Simulation summary

Within r²SCAN+rVV10, La2SnTe (space group R-3m) is found to have a sunlight absorbed by an opaque piece of 61 %, a daylight through a 10 nm film of 39 %, a width of hyperbolic range of 0.00 eV and a mean interband ε2 from 800 to 2500 nm of 15.
tetragonal NdMnGeH (space group P4/nmm, tetragonal) was studied in r2SCAN, where its sunlight absorbed by an opaque piece equals 52 %, its daylight through a 10 nm film equals 24 %, its width of hyperbolic range equals 0.00 eV and its mean interband ε2 from 800 to 2500 nm equals 18.
Ag4TeS (space group C2/c) was studied in r2SCAN, where its sunlight absorbed by an opaque piece equals 67 %, its daylight through a 10 nm film equals 45 %, its width of hyperbolic range equals 0.00 eV and its mean interband ε2 from 800 to 2500 nm equals 4.2.
Within r2SCAN, orthorhombic CaGaAs (space group Cmcm, orthorhombic) is found to have a sunlight absorbed by an opaque piece of 63 %, a daylight through a 10 nm film of 38 %, a width of hyperbolic range of 0.00 eV and a mean interband ε2 from 800 to 2500 nm of 2.3.